Computed values

r2SCAN+U run on RbCrF6 (space group R-3) (remark: the magnetic order is undecided) finished: total magnetic moment per atom = 0.12 μB per atom